Calculated properties

- Ga₂Ir₄NiMg (No. 123): r2SCAN meta-GGA unscreened plasma energy of free electrons 4.73 eV, least unscreened plasma energy over polarisations 4.41 eV, lowest plasmon 20.37 eV, sunlight absorbed by an opaque piece 44 %, daylight through a 10 nm film 20 %, width of hyperbolic range 0.00 eV
- Mg2Zn5 (Ibam): r2SCAN meta-GGA unscreened plasma energy of free electrons 6.67 eV, least unscreened plasma energy over polarisations 6.47 eV, lowest plasmon 11.85 eV, plasmonic quality −ε1/ε2 at 633 nm 0.80, sunlight absorbed by an opaque piece 20 %, daylight through a 10 nm film 11 %
- IrCoBa₂ (No. 160): r2SCAN+rVV10 unscreened plasma energy of free electrons 2.25 eV, least unscreened plasma energy over polarisations 1.89 eV, lowest plasmon 7.27 eV, sunlight absorbed by an opaque piece 54 %, daylight through a 10 nm film 37 %, width of hyperbolic range 0.00 eV
- Ga₂RuNiCa (No. 119): r2SCAN meta-GGA unscreened plasma energy of free electrons 2.77 eV, least unscreened plasma energy over polarisations 1.27 eV, lowest plasmon 14.05 eV, plasmonic quality −ε1/ε2 at 633 nm 0.27, sunlight absorbed by an opaque piece 43 %, daylight through a 10 nm film 29 %
- IrY₈Ge₃Te₄ (No. 166): r2SCAN+rVV10 unscreened plasma energy of free electrons 1.65 eV, lowest plasmon 14.92 eV, sunlight absorbed by an opaque piece 60 %, daylight through a 10 nm film 42 %, width of hyperbolic range 0.00 eV, mean interband ε2 from 800 to 2500 nm 14
- AuCu₂Sc₃ (No. 164): r2SCAN meta-GGA unscreened plasma energy of free electrons 4.38 eV, least unscreened plasma energy over polarisations 4.28 eV, lowest plasmon 12.65 eV, plasmonic quality −ε1/ε2 at 633 nm 0.53, sunlight absorbed by an opaque piece 41 %, daylight through a 10 nm film 58 %
- Al₉Pd₃La₂ (No. 63): r2SCAN meta-GGA unscreened plasma energy of free electrons 2.19 eV, least unscreened plasma energy over polarisations 1.80 eV, lowest plasmon 14.62 eV, sunlight absorbed by an opaque piece 43 %, daylight through a 10 nm film 16 %, width of hyperbolic range 0.00 eV
- LaIr3Pd2 (P6/mmm): r2SCAN meta-GGA unscreened plasma energy of free electrons 4.96 eV, least unscreened plasma energy over polarisations 4.39 eV, lowest plasmon 10.47 eV, plasmonic quality −ε1/ε2 at 633 nm 0.38, sunlight absorbed by an opaque piece 32 %, daylight through a 10 nm film 17 %
- Ni₉ZrSb₂ (No. 123): r2SCAN meta-GGA unscreened plasma energy of free electrons 2.72 eV, least unscreened plasma energy over polarisations 1.41 eV, lowest plasmon 16.22 eV, plasmonic quality −ε1/ε2 at 633 nm 0.36, sunlight absorbed by an opaque piece 40 %, daylight through a 10 nm film 25 %
- GaY₆S₅ (No. 12): r2SCAN meta-GGA unscreened plasma energy of free electrons 4.32 eV, least unscreened plasma energy over polarisations 4.21 eV, lowest plasmon 17.34 eV, plasmonic quality −ε1/ε2 at 633 nm 0.08, sunlight absorbed by an opaque piece 51 %, daylight through a 10 nm film 51 %
- Pt₄Rh₄Nb (No. 139): r2SCAN meta-GGA unscreened plasma energy of free electrons 5.50 eV, plasmonic quality −ε1/ε2 at 633 nm 0.20, sunlight absorbed by an opaque piece 28 %, daylight through a 10 nm film 10 %, width of hyperbolic range 0.00 eV, mean interband ε2 from 800 to 2500 nm 71
- Ga₃Sr₂Ge (No. 69): r2SCAN meta-GGA unscreened plasma energy of free electrons 2.31 eV, least unscreened plasma energy over polarisations 2.03 eV, lowest plasmon 12.24 eV, sunlight absorbed by an opaque piece 56 %, daylight through a 10 nm film 21 %, width of hyperbolic range 0.04 eV
- Al₂Ga₉In₃ (No. 71): r2SCAN meta-GGA unscreened plasma energy of free electrons 6.86 eV, least unscreened plasma energy over polarisations 6.13 eV, lowest plasmon 13.16 eV, plasmonic quality −ε1/ε2 at 633 nm 1.7, sunlight absorbed by an opaque piece 13 %, daylight through a 10 nm film 8 %
- Bi₄AgPd₁₅ (No. 123): r2SCAN meta-GGA unscreened plasma energy of free electrons 2.37 eV, least unscreened plasma energy over polarisations 1.80 eV, plasmonic quality −ε1/ε2 at 633 nm 0.24, sunlight absorbed by an opaque piece 36 %, daylight through a 10 nm film 15 %, width of hyperbolic range 0.00 eV
- Pt₇MgSi₂ (No. 139): r2SCAN meta-GGA unscreened plasma energy of free electrons 4.09 eV, least unscreened plasma energy over polarisations 3.89 eV, lowest plasmon 20.37 eV, plasmonic quality −ε1/ε2 at 633 nm 0.12, sunlight absorbed by an opaque piece 37 %, daylight through a 10 nm film 18 %
- Pd₂BaGe₃ (No. 63): r2SCAN meta-GGA unscreened plasma energy of free electrons 3.32 eV, least unscreened plasma energy over polarisations 3.11 eV, lowest plasmon 12.61 eV, plasmonic quality −ε1/ε2 at 633 nm 0.30, sunlight absorbed by an opaque piece 40 %, daylight through a 10 nm film 35 %